Calculated properties

Zr4SeS3 (I4mm); r²SCAN; volume of the conventional unit cell 300.0 Å³; number of formula units Z 2; volume per atom 18.75 Å³
strontium trisulfide (P4bm, No. 100); r²SCAN; unit cell volume 182.5 Å³; number of atoms in the cell 8
Sc2Co (I4/mcm, No. 140); r2SCANh; unit-cell volume 232.3 Å³; number of formula units Z 4
WC-type TaC (P-6m2); r²SCAN; conventional cell volume (2 atoms) 23.12 Å³
ordered CsSrP0.5As0.5 (P4mm, No. 99); PET-OMAD-S (machine-learned potential); unit cell volume (6 atoms) 231.5 Å³
ordered K0.5Li0.5LuTe2 (R-3m, No. 166); r2SCAN+rVV10; volume of the unit cell (hexagonal axes) 731.5 Å³; number of atoms in the cell 24
Pb3STe2 (Cmmm, No. 65); GGA-PBEsol; cell volume 745.8 Å³; number of formula units Z 4; volume per atom 31.07 Å³
Na4MoN2O2 (P-1); HSE; volume of the conventional unit cell (Z = 2) 270.6 Å³